Task: estimate the HSE06 result for the Nb(3d5/2) photoemission peak of gadolinium niobium oxide GdNbO4 [C2/c].
Answer: core-level-to-VBM binding energy difference 202.75 eV

Q: What does HSE06 + SOC give for electron carriers in AsOF [Cc]?
A: The Seebeck coefficient at 300 K and a carrier concentration of 1e+18 cm⁻³ is -545 μV/K, the Seebeck coefficient at 300 K and a carrier concentration of 1e+19 cm⁻³ is -351 μV/K, the Seebeck coefficient at 300 K and a carrier concentration of 1e+20 cm⁻³ is -189 μV/K and the Seebeck coefficient at 300 K and a carrier concentration of 1e+21 cm⁻³ is -92 μV/K.

Q: What does r²SCAN with HSE06 band edges give for V on Ta's site in wolframite-type GaTaO4 [P2/c] (remark: further charges may be stable)?
A: The E(0/-) - E_VBM is 3.16 eV, the E_CBM - E(0/-) is 1.98 eV, the E(-/2-) - E_VBM is 3.85 eV, the E_CBM - E(-/2-) is 1.29 eV, the E(2-/3-) - E_VBM is 5.08 eV and the E_CBM - E(2-/3-) is 0.07 eV.

Q: What does HSE06 + SOC give for holes in copper tantalum oxide CuTaO3 [R-3] (remark: The holes are so heavy that they may hop rather than move in bands, which the calculation assumes)?
A: The Seebeck coefficient at 900 K and a carrier concentration of 1e+18 cm⁻³ is 920 μV/K, the Seebeck coefficient at 900 K and a carrier concentration of 1e+19 cm⁻³ is 722 μV/K, the Seebeck coefficient at 900 K and a carrier concentration of 1e+20 cm⁻³ is 523 μV/K and the Seebeck coefficient at 900 K and a carrier concentration of 1e+21 cm⁻³ is 324 μV/K.

Task: estimate the r²SCAN+rVV10 with HSE06 band edges result for I41/amd YVO4(100) on R-3m GaGeTe(0001).
Answer: ΔE_v (YVO4 relative to GaGeTe) -4.11 eV and ΔE_c (YVO4 relative to GaGeTe) -0.46 eV

Q: What does r2SCAN give for the (0001) facet of Ca2MnPt3 intermetallic [R-3m] (top layer half a layer of Mn, then Ca)?
A: The magnetization integrated within the sphere around each topmost Mn atom is 4.16 Bohr magnetons.

Q: What does r2SCAN give for ordered Ba0.5Sr0.5O2 [C2/m]?
A: The electron Fröhlich coupling constant is 4.64, the electron-polaron binding energy E_b is 201 meV, the Fröhlich coupling constant α for holes is 9.94 and the average longitudinal optical (LO) phonon energy is 40 meV.

Task: estimate the r²SCAN+rVV10 with HSE06 band edges result for the rhombohedral Bi2Se3(0001)/tetragonal TlInTe2(110) interface.
Answer: ΔE_v (Bi2Se3 relative to TlInTe2) -1.10 eV and ΔE_c (Bi2Se3 relative to TlInTe2) -1.79 eV